First-principles data

formula  space group  case  theory  remark  result  observed
rhombohedral Sb(0001)/SiC(110) (F-43m)  -  -  r2SCAN+rVV10 with HSE06 band edges  this method failed a lab check: a barrier's change between two metals on one substrate  Φ_Bn 0.394 eV; Φ_Bp 1.83 eV  -
MnPt5Ge  P4/mmm  -  r2SCAN meta-GGA  metallic, and in good metals electrons carry most of the heat  ratio of bulk modulus to shear modulus 2.69; longitudinal sound velocity 4.35 km/s; speed of sound (transverse waves) 2.17 km/s; average elastic wave velocity v_m 2.43 km/s; Debye characteristic temperature 289 K; κ_min 0.77 W/(m K)  -
tetragonal ScBa2O4  #139  -  r2SCAN meta-GGA  -  size of the Sc NMR quadrupolar coupling C_Q 5.32 MHz; highest nuclear quadrupole resonance frequency of scandium 1.14 MHz  -
tetragonal Cu2SrO2  #141  at the r2SCAN geometry  an optimally tuned hybrid with spin-orbit coupling  -  calculated band gap E_g 3.66 eV  optical gap 3.3 eV (tetragonal, direct, approximate)
Fe3IrSi4  R3  -  r2SCAN meta-GGA  -  volume scaling exponent of the magnetic moment 3.10; inverse volume compressibility 195 GPa  -
rhombohedral Sn4Ti6Zr  #166  -  r2SCAN meta-GGA  -  ρ_calc 6.61 g/cm3; energy relative to competing phases -11 meV per atom; cohesive energy 4.70 eV/atom; N(E_F) 0.58 per eV per atom  -
BeCd2SeTe2  P3m1  -  DFT (PBEsol)  -  incompressibility 46 GPa  -
orthorhombic ordered Cd0.25Zn0.75Se  #38  In_Cd  r2SCAN+rVV10 with HSE06 band edges  -  E_c − ε(+/0) 0.02 eV  -
tetragonal Cu2BiAgF8  #97  -  r2SCAN meta-GGA  -  calculated minimum direct energy gap 1.57 eV; calculated band gap including spin-orbit coupling 1.31 eV  -
CsBrF2  P63/mmc  -  r2SCAN meta-GGA  -  average ε_∞ 2.123; directionally averaged long-wavelength refractive index 1.457; birefringence Δn (n_e − n_o) 0.179  -
tetragonal CuTiHf  #123  -  PET-OMat-S (machine-learned potential)  -  lowest optical phonon frequency at Γ (imaginary shown as negative) 69.59 cm^-1  -
orthorhombic AuNi5  #65  -  r2SCAN meta-GGA  -  atomic volume 11.7 Å^3/atom  -